Simulation summary

When ordered AgBS₀.₅Se₁.₅ [P1] (P1 ordering, 50% unlike pairs) is calculated with DFT (PBEsol), the formation energy from the elements is -0.12 eV/atom. When bcc Ta is calculated with DFT (r2SCAN), the formation energy from the elements is 0.00 eV/atom. We ran DFT (r2SCAN) on HgPbBaO₂Cl₂ [Cm] and found that its formation energy from the elements is -1.77 eV/atom. We ran DFT (r2SCAN) on ordered Hf₀.₅Zr₀.₅IrCoIn [P-4m2] and found that its formation energy from the elements is -0.56 eV/atom. When IrOsLa₂Si₄ [Amm2] is calculated with OFR2, the formation energy from the elements is -0.86 eV/atom. We ran DFT (r2SCAN) on HfMoN2 [P312] and found that its formation energy from the elements is -1.03 eV/atom. When In2B5P3As4 [R3m] is calculated with DFT (PBEsol), the formation energy from the elements is 0.10 eV/atom. We ran DFT (r2SCAN) on GaZr₄C₂Sb [P-6m2] and found that its formation energy from the elements is -0.86 eV/atom. We ran r2SCAN+rVV10 on C11H16O2 [P21] and found that its formation energy from the elements is -0.23 eV/atom. When BiGaCo₂Nb₂ [I-42d] is calculated with DFT-LDA (remark: doubtful: it includes the strain energy of another functional's geometry), the formation energy from the elements is -0.29 eV/atom. When SnAg₄La₅ [P4/mmm] is calculated with hybrid DFT (HSE06) (remark: doubtful: it includes the strain energy of another functional's geometry), the formation energy from the elements is -0.39 eV/atom. We ran mBEEF on AgAu₂Sc₃ [P4/mmm] and found that its formation energy from the elements is -0.81 eV/atom.